crystal	space group	system	theory	atomic volume [A^3/atom]
InGa2B2As5	R3m	at 3 GPa	HISS+SOC	19.1
trigonal Li2CaBi2	P-3m1	-	r2SCAN	27.6
orthorhombic LaSe2	Immm	+0.75% biaxial strain parallel to (010)	PBEsol	28.6
rhombohedral Ga4B3As7	R3m	-2% biaxial strain parallel to (0001)	HSE06	18.1
TaBe2	Fd-3m	-	r2SCAN+rVV10	11.4
BaSrNi2Zn2Si4	C222	-	PBEsol	17.6
cubic CrFeGe2	Fm-3m	-	LDA	12.0
NiPtCuGa	Pmmm	-	r2SCAN	12.7
hexagonal Na3LiB4C4	P-6m2	-	SCAN+rVV10	9.0
tetragonal K2NaI2	P4/nmm	-	rev-vdW-DF2	44.4
tetragonal Mg2HgZn2Se5	I-4m2	-	r2SCAN+rVV10	25.1
hexagonal Mg7Zn	P-6m2	uniaxial [1-100] strain of -1%	SevenNet-0 (machine-learned potential)	21.7
hexagonal TiPt2Ga	P63/mmc	-	mBEEF	15.6
monoclinic Na2Ni(AsO4)(CO3)	P21/m	-	r2SCAN+U	12.7
rhombohedral BaNiAl4Si2	R-3m	-	r2SCAN	20.5
Cd2Hg3Se5	R3m	-	r2SCAN	29.4
monoclinic La4SiGeBr4	P2/m	-	rev-vdW-DF2	33.1
InAlSeS2	Cmc21	-	r2SCAN+rVV10	23.3
Ta4NbS8	P63/mmc	-	r2SCAN	18.7
CsTlGeI4	I4mm	-	r2SCAN+rVV10	43.4
monoclinic Ba8Pt3Ag2	C2/m	-	r2SCAN	43.5
orthorhombic MgAsP	I212121	(1,1) superlattice	PBEsol	22.3
ScRu2Al2	P4/mbm	-	r2SCAN	15.3
orthorhombic In3Al2P2As3	Imm2	-	PET-OMat-S+D3(BJ) (machine-learned potential)	24.9